* YNi3Si2 (#65): DFT (PBEsol) volume of the conventional unit cell (12 atoms) 160.6 Å³
* Ba2As (Fm-3m): r2SCAN+D3(BJ) conventional cell volume 473.8 Å³, number of formula units Z 4
* tetragonal MoO2: CHGNet 0.3.0 (machine-learned potential) volume of the unit cell (6 atoms) 73.21 Å³, volume per atom 12.20 Å³
* Ba2HfMnO6 (#123): DFT (PBE) (remark: not the ground state) unit cell volume 136.8 Å³, number of formula units Z 1, volume per atom 13.68 Å³
* PO2Cl (#33): hybrid DFT (HSE06) volume of the unit cell (16 atoms) 353.4 Å³
* wurtzite AlSb: PET-OMat-S+D3(BJ) (machine-learned potential) volume of the conventional unit cell 116.6 Å³, number of atoms in the cell 4
* hcp Al (#194): r2SCAN-L volume of the unit cell (2 atoms) 31.51 Å³, volume per atom 15.76 Å³
* VCo5Al2 (#166): HISS (remark: doubtful: the run may have ended in a false, metastable or unconverged electronic or spin state) unit cell volume (hexagonal axes, Z = 3) 322.7 Å³